First-principles data

crystal & symmetry & functional & result \\
\hline
BaB2ZrO6 & R-3 & PET-OMAD-S+D3(BJ) (machine-learned potential) & cell volume (hexagonal axes) 382.1 Å³; number of formula units Z 3; volume per atom 12.74 Å³ \\
cubic PtLaSb & No. 216 & r²SCAN & unit-cell volume (12 atoms) 319.9 Å³ \\
orthorhombic VCaTlF$_6$ & No. 74 & r2SCAN+U & unit-cell volume 561.2 Å³; number of formula units Z 4; volume per atom 15.59 Å³ \\
cubic GaAuBa & No. 198 & r²SCAN & cell volume V 338.4 Å³; number of formula units Z 4 \\
tetragonal Sn$_4$Pd$_8$CaSr & No. 97 & PBEsol & unit cell volume 546.3 Å³; number of atoms in the cell 28 \\
tetragonal Pt$_4$Ni$_3$Al & No. 139 & HSE06 & cell volume 218.3 Å³; number of formula units Z 2 \\
Ti4Au4C3 & R-3m & r²SCAN & unit cell volume (hexagonal axes) 450.4 Å³; number of atoms in the cell 33; volume per atom 13.65 Å³ \\
monoclinic FeCa$_2$Rb$_2$O$_4$ & No. 12 & PBE+U & unit cell volume 670.3 Å³; number of atoms in the cell 36 \\
tetragonal CsPoF$_5$ & No. 99 & r²SCAN & volume of the unit cell 167.0 Å³; number of atoms in the cell 7; volume per atom 23.85 Å³ \\
In2SiTe & I-42d & r²SCAN & conventional cell volume (16 atoms) 511.4 Å³; volume per atom 31.96 Å³ \\
tetragonal In$_2$CaSb & No. 123 & rev-vdW-DF2 & conventional cell volume 108.1 Å³; number of atoms in the cell 4; volume per atom 27.04 Å³ \\
tetragonal GaZn$_2$CoCa & No. 123 & r²SCAN & conventional cell volume (Z = 1) 93.75 Å³; volume per atom 18.75 Å³ \\